| crystal | space group | system | functional | remark | result | experiment |
|---|---|---|---|---|---|---|
| CuPd4Si3Sr2 | P-4m2, #115 | - | DFT (r2SCAN) | - | interband part of Im ε(ω) at a photon energy of 3 eV 7.2; interband part of Im ε(ω) at a photon energy of 5 eV 5.0 | - |
| CuNbO3 | C2/m, #12 | - | r²SCAN+D3(BJ) | - | calculated E_gap 1.23 eV | band gap 2.0 eV (approximate value) |
| C18H12CuS12 | P-1 | - | r²SCAN+rVV10 | - | Cu 3d partial density of states at the Fermi level per eV per Cu atom 0.029; C 2p partial density of states at the Fermi level per eV per C atom 0.052; H 1s partial density of states at the Fermi level per eV per H atom 0.003; S 3p partial density of states at the Fermi level per eV per S atom 0.14 | - |
| As4Ca2MnRh3 | P-4m2, #115 | - | DFT (r2SCAN) | - | formation enthalpy -0.80 eV atom⁻¹ | - |
| Al10MgO16 | R3m, #160 | hole transport | HSE06+SOC | The holes are so heavy that they may hop rather than move in bands, which the calculation assumes | thermoelectric power at 300 K and a carrier density of 1e+18 cm⁻³ 740 μV K⁻¹; thermoelectric power at 300 K and a carrier density of 1e+19 cm⁻³ 541 μV K⁻¹; thermoelectric power at 300 K and a carrier density of 1e+20 cm⁻³ 343 μV K⁻¹; thermoelectric power at 300 K and a carrier density of 1e+21 cm⁻³ 147 μV K⁻¹ | - |
| yttrium arsenate (YAsO4) | P21/c, #14 | - | DFT (r2SCAN) | - | electron effective mass at 10° from the normal to the bc plane 0.48 mₑ; m_e*[010] 0.51 mₑ; electron effective mass in a direction tilted 10 degrees from the c axis 0.54 mₑ | - |
| La3Ni3Zn | Cmcm, #63 | dilute limit of Sn doping | DFT (r2SCAN) | it replaces Zn | solution enthalpy at the solid solubility limit 0.66 eV; solute misfit volume 10.6 Å³ per solute atom | - |
| Co4Hf5Rh | P4/mmm, #123 | - | DFT (r2SCAN) | - | 11 component of the elastic stiffness tensor in Voigt notation 253 GPa; 12 component of the elastic stiffness tensor in Voigt notation 116 GPa; 13 component of the elastic stiffness tensor in Voigt notation 105 GPa; 33 component of the elastic stiffness tensor in Voigt notation 274 GPa; 44 component of the elastic stiffness tensor in Voigt notation 77.1 GPa; 66 component of the elastic stiffness tensor in Voigt notation 81.1 GPa | - |
| Hf2BC | Cmcm | - | DFT (r2SCAN) | - | calculated E_g (with SOC) 0.00 eV | - |
| manganese(II) phosphate (Mn3(PO4)2) | P21/c, #14 | 300 K | r²SCAN+U | - | frequency ω at which the normalized cumulative κ_L of 100 nm grains reaches 50% 72 cm^-1; frequency ω at which the normalized cumulative κ_L of 100 nm grains reaches 90% 252 cm^-1 | - |
| Ba6I3RhTe2 | C2/m, #12 | - | r²SCAN+rVV10 | - | magnetic moment per atom 0.08 μB per atom | - |
| GaO3Sc | C2/m, #12 | - | r²SCAN0 | - | magnetic moment per atom 0.00 μB per atom | - |
| Ca3Cl2O4Si | P21/c, #14 | - | DFT (r2SCAN) | - | E_hull 0.0 meV per atom; E_coh 5.65 eV atom⁻¹; density ρ 2.73 g cm⁻³ | - |
| PdTe3 | R-3m | - | vdW-DF3-opt2 | - | volume 26.1 Å3/atom | - |
| Au2Pd3Sr | P6/mmm, #191 | - | DFT-PBEsol | - | bulk resistivity at room temperature 17.3 μΩ-cm | - |
| Cl6InSeTl | I-4, #82 | -2.4% uniaxial strain parallel to [001] | DD-RSH-CAM | - | calculated minimum direct band gap 3.769 eV | - |